DFT results

LiGeTaO$_{5}$ (space group #14), at 600 K | DFT (r2SCAN) | frequency ω at which the normalized cumulative κ$_{L}$ reaches 50% 64 cm^-1 | frequency ω at which the normalized cumulative κ$_{L}$ reaches 90% 186 cm^-1
W-Mn-Pd compound WMn$_{2}$Pd$_{9}$ (space group #123) | r2SCAN with spin–orbit coupling | orbital moment μ$_{L}$ of W for spins parallel to the c axis -0.036 Bohr magnetons | W orbital moment for magnetization along the a axis -0.020 Bohr magnetons
rubidium manganese chloride Rb$_{6}$MnCl$_{8}$ (space group #225) | hybrid DFT (HSE06) | theoretical smallest valence-to-conduction band separation at the same k-point 4.91 eV
L12 TaCo3 (space group Pm-3m) | EAM (force field) | longitudinal sound speed in the polycrystalline material 5.265 km s⁻¹ | speed of sound (shear waves, polycrystal) 2.599 km s⁻¹ | elastic Debye temperature θ$_{D}$ 376.0 K
hafnium nickel silicide HfNiSi$_{2}$ (space group #71) | DFT (r2SCAN) | DOS at E$_{F}$ with SOC 0.46 per eV per atom | E$_{coh}$ with spin-orbit coupling 5.65 eV/atom
SrVSiO5 (space group C2/c) | r2SCAN+U | volume 11.9 A^3/atom
lithium manganese iron fluoride LiMnFeF$_{6}$ (space group #150) | r2SCAN+U and HSE06 | total (electronic + ionic) dielectric constant 8.0
sodium lead telluride Na$_{2}$Pb$_{2}$Te$_{3}$ (space group #166) | r2SCAN+rVV10 (remark: without LO-TO splitting) | maximum zone-center phonon frequency (no LO-TO splitting) 186 cm^-1
Mg$_{4}$Hg$_{2}$SeTe$_{5}$ (space group #8) | DFT (PBEsol) | harmonic average of the effective mass of holes over crystal directions 0.239 mₑ
Y-Ti-Ga compound YTi$_{2}$Ga$_{2}$ (space group #139) | DFT (r2SCAN) | ΔH$_{f}$ -0.52 eV/atom
hafnium tantalum boride HfTa$_{4}$B$_{6}$ (space group #65) | DFT (r2SCAN) | DOS at E$_{F}$ with SOC 0.14 per eV per atom | E$_{coh}$ with spin-orbit coupling 7.58 eV/atom
Ca2CrN3 (space group P-1), neutral Ca vacancy, site 2i at 0.34 0.55 0.3, Ca-rich | DFT (r2SCAN) | ΔE$_{f}$ 4.07 eV
Ag-Au-Sn compound Ag$_{4}$Au$_{5}$Sn (space group #123) | DFT (r2SCAN) | 4d-projected electron count per Ag site in the occupied bands 9.9 | centroid of the occupied Ag 4d PDOS (E$_{F}$ = 0) -4.64 eV | 5d-projected electron count per Au site in the occupied bands 9.8 | centroid of the occupied Au 5d PDOS (E$_{F}$ = 0) -4.39 eV | 5s-projected electron count per Sn site in the occupied bands 1.7 | centroid of the occupied Sn 5s PDOS (E$_{F}$ = 0) -6.87 eV
mercury cadmium telluride HgCdTe$_{2}$ (space group #31), $\mathrm{H_{i}}$ center, in the growth that favours it most | r2SCAN+rVV10 with HSE06 band edges | formation energy at the VBM for charge state +1 1.05 eV | formation energy at the VBM for charge state 0 1.77 eV | formation energy at the VBM for charge state -1 2.74 eV
cesium europium zinc selenide CsEuZnSe$_{3}$ (space group #63) | r2SCAN+rVV10 | ΔH$_{f}$ -1.49 eV/atom
Ge$_{0.622}$Cd$_{0.378}$Te (space group #160), randomly substituted solid solution | r2SCAN+rVV10 | volume 27.3 A^3/atom
D8m W$_{5}$Si$_{3}$ (110) grown on B3 AlSb (110) | r2SCAN+rVV10 | shortest nearest-neighbour distance across the interface 2.40 Å | interface dipole 0.25 eV
copper tantalum vanadium sulfide Cu$_{6}$TaVS$_{8}$ (space group #115) | DFT (r2SCAN) (remark: signs depend on the cell's orientation) | e15 coefficient -0.10 C m⁻² | e31 coefficient -0.10 C m⁻²
half-Heusler YPtSb | GW (G₀W₀@r2SCAN) | Z$_{VBM}$ 0.77 | quasiparticle weight at the conduction band minimum 0.77
lithium gold iodide Li$_{3}$AuI$_{4}$ (space group #38), on the lattice of Li3AgI4 | PBEsol+U | harmonic average of the effective mass of holes over crystal directions 0.679 mₑ
Sr-Rh-Ga compound SrRh$_{2}$Ga$_{3}$ (space group #63) | DFT (r2SCAN) | elastic constant C$_{11}$ 127 GPa | elastic constant C$_{12}$ 85.0 GPa | elastic constant C$_{13}$ 49.2 GPa | elastic constant C$_{22}$ 160 GPa | elastic constant C$_{23}$ 80.8 GPa | elastic constant C$_{33}$ 222 GPa
In4Se3S (space group Cm) | r2SCAN+D4 | electron band mass 0.14 mₑ
Sr8Bi5S (space group I-4) | r2SCAN+rVV10 | plasma energy ħω_p 1.43 eV | v$_{F}$,rms 2.32 ×10⁵ m/s | ρ·λ 59.7 ×10⁻¹⁶ Ω m² | minimum plasma frequency 1.43 eV | largest principal plasma frequency 1.44 eV | ρλ product along the best axis 58.5 ×10⁻¹⁶ Ω m²
C$_{10}$H$_{8}$CdN$_{6}$Se$_{2}$ (space group #14) | r2SCAN+rVV10 | electron band mass 5.90 mₑ